DFT results

r2SCAN+SOC gives hole carriers in Te2SO7 in Pmn2_1, No. 31 a S at carrier concentration 1e+18 cm⁻³ and T = 900 K of 736 uV/K, a S at carrier concentration 1e+19 cm⁻³ and T = 900 K of 537 uV/K, a S at carrier concentration 1e+20 cm⁻³ and T = 900 K of 339 uV/K and a S at carrier concentration 1e+21 cm⁻³ and T = 900 K of 145 uV/K.
HSE06+SOC gives hole carriers in silver(I) oxalate in P2_1/c, No. 14 a S at carrier concentration 1e+18 cm⁻³ and T = 900 K of 853 uV/K, a S at carrier concentration 1e+19 cm⁻³ and T = 900 K of 654 uV/K, a S at carrier concentration 1e+20 cm⁻³ and T = 900 K of 456 uV/K and a S at carrier concentration 1e+21 cm⁻³ and T = 900 K of 256 uV/K.
r2SCAN+SOC gives n-type carriers in MgTiIrGa in F-43m, No. 216 (remark: The undoped crystal's own electrons and holes change the coefficient by 10 μV/K or more up to 10¹⁹ per cm³ at 900 K, and the second set's often at heavier doping and lower temperature too. Those values hang on the gap, and on giving electrons and holes the same relaxation time. HSE06 gives these bands a gap of 1.49 eV) a S at carrier concentration 1e+18 cm⁻³ and T = 900 K of -75 uV/K, a S at carrier concentration 1e+19 cm⁻³ and T = 900 K of -673 uV/K, a S at carrier concentration 1e+20 cm⁻³ and T = 900 K of -510 uV/K and a S at carrier concentration 1e+21 cm⁻³ and T = 900 K of -314 uV/K.
HSE06+SOC gives n-type carriers in ScTaCo2Sb2 in Pmn2_1, No. 31 a S at carrier concentration 1e+18 cm⁻³ and T = 900 K of -720 uV/K, a S at carrier concentration 1e+19 cm⁻³ and T = 900 K of -557 uV/K, a S at carrier concentration 1e+20 cm⁻³ and T = 900 K of -361 uV/K and a S at carrier concentration 1e+21 cm⁻³ and T = 900 K of -172 uV/K.
HSE06+SOC predicts that holes in Ge8Se7S in P-1 has a S at carrier concentration 1e+18 cm⁻³ and T = 900 K of 683 uV/K, a S at carrier concentration 1e+19 cm⁻³ and T = 900 K of 489 uV/K, a S at carrier concentration 1e+20 cm⁻³ and T = 900 K of 294 uV/K and a S at carrier concentration 1e+21 cm⁻³ and T = 900 K of 122 uV/K.
r2SCAN+SOC gives hole carriers in alpha-BaZn2As2 (remark: The undoped crystal's own electrons and holes change the coefficient by 10 μV/K or more up to 10¹⁸ per cm³ at 600 K and up to 10¹⁹ at 900 K, and the second set's often at heavier doping and lower temperature too. Those values, of which some even have their sign reversed, hang on the gap, and on giving electrons and holes the same relaxation time. r2SCAN usually makes a gap too narrow. HSE06 gives these bands a gap of 0.72 eV) a S at carrier concentration 1e+19 cm⁻³ and T = 900 K of 308 uV/K, a S at carrier concentration 1e+20 cm⁻³ and T = 900 K of 220 uV/K and a S at carrier concentration 1e+21 cm⁻³ and T = 900 K of 82 uV/K.
HSE06+SOC gives n-type carriers in AgHg2AlS4 in I-42m, No. 121 a S at carrier concentration 1e+18 cm⁻³ and T = 900 K of -414 uV/K, a S at carrier concentration 1e+19 cm⁻³ and T = 900 K of -224 uV/K and a S at carrier concentration 1e+20 cm⁻³ and T = 900 K of -81 uV/K.
r2SCAN+SOC gives hole carriers in LiSr2NH2 in Pnma, No. 62 (remark: The holes are so heavy that they may hop rather than move in bands, which the calculation assumes) a S at carrier concentration 1e+18 cm⁻³ and T = 900 K of 872 uV/K, a S at carrier concentration 1e+19 cm⁻³ and T = 900 K of 681 uV/K, a S at carrier concentration 1e+20 cm⁻³ and T = 900 K of 483 uV/K and a S at carrier concentration 1e+21 cm⁻³ and T = 900 K of 282 uV/K.
HSE06 hybrid DFT predicts that n-type carriers in rock-salt holmium phosphide has a S at carrier concentration 1e+18 cm⁻³ and T = 900 K of -13 uV/K, a S at carrier concentration 1e+19 cm⁻³ and T = 900 K of -14 uV/K, a S at carrier concentration 1e+20 cm⁻³ and T = 900 K of -19 uV/K and a S at carrier concentration 1e+21 cm⁻³ and T = 900 K of -42 uV/K.
HSE06+SOC predicts that hole carriers in orthorhombic Y2TiO5 in Pnma, No. 62 has a S at carrier concentration 1e+18 cm⁻³ and T = 900 K of 781 uV/K, a S at carrier concentration 1e+19 cm⁻³ and T = 900 K of 583 uV/K, a S at carrier concentration 1e+20 cm⁻³ and T = 900 K of 384 uV/K and a S at carrier concentration 1e+21 cm⁻³ and T = 900 K of 186 uV/K.
r2SCAN+SOC gives holes in LiTbO2 in Pnma (remark: The holes are so heavy that they may hop rather than move in bands, which the calculation assumes) a S at carrier concentration 1e+18 cm⁻³ and T = 900 K of 895 uV/K, a S at carrier concentration 1e+19 cm⁻³ and T = 900 K of 697 uV/K, a S at carrier concentration 1e+20 cm⁻³ and T = 900 K of 498 uV/K and a S at carrier concentration 1e+21 cm⁻³ and T = 900 K of 300 uV/K.
HSE06+SOC gives n-type carriers in scandium(III) selenide in R-3, No. 148 a S at carrier concentration 1e+18 cm⁻³ and T = 900 K of -748 uV/K, a S at carrier concentration 1e+19 cm⁻³ and T = 900 K of -550 uV/K, a S at carrier concentration 1e+20 cm⁻³ and T = 900 K of -351 uV/K and a S at carrier concentration 1e+21 cm⁻³ and T = 900 K of -150 uV/K.
HSE06+SOC predicts that n-type carriers in ordered RuSb0.5As1.5 in Pm, No. 6 has a S at carrier concentration 1e+18 cm⁻³ and T = 900 K of 30 uV/K, a S at carrier concentration 1e+19 cm⁻³ and T = 900 K of -383 uV/K, a S at carrier concentration 1e+20 cm⁻³ and T = 900 K of -274 uV/K and a S at carrier concentration 1e+21 cm⁻³ and T = 900 K of -121 uV/K.
r2SCAN+SOC predicts that electrons in HfSi2O6 in C2/c (remark: The electrons are so heavy that they may hop rather than move in bands, which the calculation assumes) has a S at carrier concentration 1e+18 cm⁻³ and T = 900 K of -835 uV/K, a S at carrier concentration 1e+19 cm⁻³ and T = 900 K of -636 uV/K, a S at carrier concentration 1e+20 cm⁻³ and T = 900 K of -438 uV/K and a S at carrier concentration 1e+21 cm⁻³ and T = 900 K of -238 uV/K.
r2SCAN+SOC gives n-type carriers in InGaAsP in R3m, No. 160 (remark: The undoped crystal's own electrons and holes change the coefficient by 10 μV/K or more up to 10¹⁸ per cm³ at 600 K and up to 10¹⁹ at 900 K, and the second set's often at heavier doping and lower temperature too. Those values hang on the gap, and on giving electrons and holes the same relaxation time. r2SCAN usually makes a gap too narrow. HSE06 gives these bands a gap of 0.61 eV) a S at carrier concentration 1e+18 cm⁻³ and T = 900 K of -148 uV/K, a S at carrier concentration 1e+19 cm⁻³ and T = 900 K of -173 uV/K and a S at carrier concentration 1e+20 cm⁻³ and T = 900 K of -110 uV/K.
r2SCAN+SOC predicts that hole carriers in tribarium tungstate in Fm-3m, No. 225 has a S at carrier concentration 1e+18 cm⁻³ and T = 900 K of 913 uV/K, a S at carrier concentration 1e+19 cm⁻³ and T = 900 K of 715 uV/K, a S at carrier concentration 1e+20 cm⁻³ and T = 900 K of 516 uV/K and a S at carrier concentration 1e+21 cm⁻³ and T = 900 K of 317 uV/K.
r2SCAN+SOC predicts that electrons in SrCaZr2O6 in Cmmm has a S at carrier concentration 1e+18 cm⁻³ and T = 900 K of -654 uV/K, a S at carrier concentration 1e+19 cm⁻³ and T = 900 K of -456 uV/K, a S at carrier concentration 1e+20 cm⁻³ and T = 900 K of -263 uV/K and a S at carrier concentration 1e+21 cm⁻³ and T = 900 K of -102 uV/K.
HSE06+SOC predicts that electrons in Ba2UO2(PO4)2 in P-1 (remark: The electrons are so heavy that they may hop rather than move in bands, which the calculation assumes) has a S at carrier concentration 1e+18 cm⁻³ and T = 900 K of -799 uV/K, a S at carrier concentration 1e+19 cm⁻³ and T = 900 K of -601 uV/K, a S at carrier concentration 1e+20 cm⁻³ and T = 900 K of -402 uV/K and a S at carrier concentration 1e+21 cm⁻³ and T = 900 K of -198 uV/K.
r2SCAN+SOC gives hole carriers in ZrGeTe in P4/nmm, No. 129 (remark: The undoped crystal's own electrons and holes change the coefficient by 10 μV/K or more up to 10²¹ per cm³ at 300 K, up to 10²¹ at 600 K and up to 10²¹ at 900 K, and the second set's often at heavier doping and lower temperature too. Those values, of which some even have their sign reversed, hang on the overlap, and on giving electrons and holes the same relaxation time. r2SCAN can close a real gap. HSE06 gives these bands no gap) a S at carrier concentration 1e+21 cm⁻³ and T = 900 K of 7 uV/K.
r2SCAN+SOC gives n-type carriers in silver(I) sulfate in I-42m, No. 121 a S at carrier concentration 1e+18 cm⁻³ and T = 900 K of -548 uV/K, a S at carrier concentration 1e+19 cm⁻³ and T = 900 K of -352 uV/K and a S at carrier concentration 1e+20 cm⁻³ and T = 900 K of -168 uV/K.
r2SCAN+SOC predicts that hole carriers in Ga4BiAs3 in Amm2, No. 38 (remark: The undoped crystal's own electrons and holes change the coefficient by 10 μV/K or more up to 10¹⁹ per cm³ at 300 K, up to 10²⁰ at 600 K and up to 10²⁰ at 900 K, and the second set's often at heavier doping and lower temperature too. Those values, of which some even have their sign reversed, hang on the overlap, and on giving electrons and holes the same relaxation time. r2SCAN can close a real gap. HSE06 gives these bands a gap of 0.04 eV) has a S at carrier concentration 1e+18 cm⁻³ and T = 900 K of -44 uV/K, a S at carrier concentration 1e+19 cm⁻³ and T = 900 K of -28 uV/K, a S at carrier concentration 1e+20 cm⁻³ and T = 900 K of 81 uV/K and a S at carrier concentration 1e+21 cm⁻³ and T = 900 K of 50 uV/K.
HSE06+SOC gives n-type carriers in cubic perovskite AgZnF3 a S at carrier concentration 1e+18 cm⁻³ and T = 900 K of -535 uV/K, a S at carrier concentration 1e+19 cm⁻³ and T = 900 K of -338 uV/K and a S at carrier concentration 1e+20 cm⁻³ and T = 900 K of -156 uV/K.
r2SCAN+SOC gives n-type carriers in TlLuS2 in R-3m, No. 166 a S at carrier concentration 1e+18 cm⁻³ and T = 900 K of -708 uV/K, a S at carrier concentration 1e+19 cm⁻³ and T = 900 K of -514 uV/K, a S at carrier concentration 1e+20 cm⁻³ and T = 900 K of -317 uV/K and a S at carrier concentration 1e+21 cm⁻³ and T = 900 K of -136 uV/K.
r2SCAN+SOC gives holes in BaZnTe2O7 in Ama2 a S at carrier concentration 1e+18 cm⁻³ and T = 900 K of 756 uV/K, a S at carrier concentration 1e+19 cm⁻³ and T = 900 K of 558 uV/K, a S at carrier concentration 1e+20 cm⁻³ and T = 900 K of 360 uV/K and a S at carrier concentration 1e+21 cm⁻³ and T = 900 K of 163 uV/K.
r2SCAN+SOC gives hole carriers in LiP5 in Pna2_1, No. 33 a S at carrier concentration 1e+18 cm⁻³ and T = 900 K of 706 uV/K, a S at carrier concentration 1e+19 cm⁻³ and T = 900 K of 509 uV/K, a S at carrier concentration 1e+20 cm⁻³ and T = 900 K of 313 uV/K and a S at carrier concentration 1e+21 cm⁻³ and T = 900 K of 135 uV/K.
r2SCAN+SOC predicts that holes in cubic RbCdF3 in Pm-3m has a S at carrier concentration 1e+18 cm⁻³ and T = 900 K of 787 uV/K, a S at carrier concentration 1e+19 cm⁻³ and T = 900 K of 588 uV/K, a S at carrier concentration 1e+20 cm⁻³ and T = 900 K of 390 uV/K and a S at carrier concentration 1e+21 cm⁻³ and T = 900 K of 191 uV/K.
r2SCAN+SOC predicts that n-type carriers in BaSrAuP in F-43m, No. 216 (remark: The undoped crystal's own electrons and holes change the coefficient by 10 μV/K or more up to 10¹⁹ per cm³ at 900 K, and the second set's often at heavier doping and lower temperature too. Those values hang on the gap, and on giving electrons and holes the same relaxation time. r2SCAN usually makes a gap too narrow. HSE06 gives these bands a gap of 0.91 eV) has a S at carrier concentration 1e+18 cm⁻³ and T = 900 K of -320 uV/K, a S at carrier concentration 1e+19 cm⁻³ and T = 900 K of -427 uV/K, a S at carrier concentration 1e+20 cm⁻³ and T = 900 K of -247 uV/K and a S at carrier concentration 1e+21 cm⁻³ and T = 900 K of -98 uV/K.
r2SCAN+SOC predicts that hole carriers in CaCuBi in P6_3/mmc, No. 194 (remark: The undoped crystal's own electrons and holes change the coefficient by 10 μV/K or more up to 10²⁰ per cm³ at 300 K, up to 10²⁰ at 600 K and up to 10²⁰ at 900 K, and the second set's often at heavier doping and lower temperature too. Those values, of which some even have their sign reversed, hang on the overlap, and on giving electrons and holes the same relaxation time. r2SCAN can close a real gap) has a S at carrier concentration 1e+18 cm⁻³ and T = 900 K of -50 uV/K, a S at carrier concentration 1e+19 cm⁻³ and T = 900 K of -47 uV/K and a S at carrier concentration 1e+20 cm⁻³ and T = 900 K of -17 uV/K.
r2SCAN+SOC gives electrons in Sr2ZnMoO6 in Fm-3m a S at carrier concentration 1e+18 cm⁻³ and T = 900 K of -816 uV/K, a S at carrier concentration 1e+19 cm⁻³ and T = 900 K of -618 uV/K, a S at carrier concentration 1e+20 cm⁻³ and T = 900 K of -420 uV/K and a S at carrier concentration 1e+21 cm⁻³ and T = 900 K of -224 uV/K.
r2SCAN+SOC gives hole carriers in TmAgSn in P6_3mc, No. 186 (remark: The undoped crystal's own electrons and holes change the coefficient by 10 μV/K or more up to 10²⁰ per cm³ at 300 K, up to 10²¹ at 600 K and up to 10²¹ at 900 K, and the second set's often at heavier doping and lower temperature too. Those values, of which some even have their sign reversed, hang on the overlap, and on giving electrons and holes the same relaxation time. r2SCAN can close a real gap. In the DFT code and without spin-orbit coupling, HSE06 gives these bands no gap) a S at carrier concentration 1e+18 cm⁻³ and T = 900 K of -31 uV/K, a S at carrier concentration 1e+19 cm⁻³ and T = 900 K of -31 uV/K, a S at carrier concentration 1e+20 cm⁻³ and T = 900 K of -30 uV/K and a S at carrier concentration 1e+21 cm⁻³ and T = 900 K of 11 uV/K.
r2SCAN+SOC gives electrons in Ba2TeO5 in C2/c a S at carrier concentration 1e+18 cm⁻³ and T = 900 K of -574 uV/K, a S at carrier concentration 1e+19 cm⁻³ and T = 900 K of -376 uV/K, a S at carrier concentration 1e+20 cm⁻³ and T = 900 K of -191 uV/K and a S at carrier concentration 1e+21 cm⁻³ and T = 900 K of -62 uV/K.
HSE06+SOC gives hole carriers in Ag2IF·H2O in P2_1, No. 4 a S at carrier concentration 1e+18 cm⁻³ and T = 900 K of 663 uV/K, a S at carrier concentration 1e+19 cm⁻³ and T = 900 K of 465 uV/K, a S at carrier concentration 1e+20 cm⁻³ and T = 900 K of 270 uV/K and a S at carrier concentration 1e+21 cm⁻³ and T = 900 K of 96 uV/K.